Holes in silver magnesium indium telluride AgMg2InTe4 [I-42m] was studied in HSE06+SOC, where its highest power factor over relaxation time (300 K) equals 6.8 ×10¹⁰ W/(m K² s), its highest power factor over relaxation time (600 K) equals 19 ×10¹⁰ W/(m K² s) and its highest power factor over relaxation time (900 K) equals 33 ×10¹⁰ W/(m K² s).
Within HSE06+SOC, holes in Sc2Te3 (scandium(III) telluride) [P2_1/m] is found to have a highest power factor over relaxation time (300 K) of 4.8 ×10¹⁰ W/(m K² s), a highest power factor over relaxation time (600 K) of 12 ×10¹⁰ W/(m K² s) and a highest power factor over relaxation time (900 K) of 21 ×10¹⁰ W/(m K² s).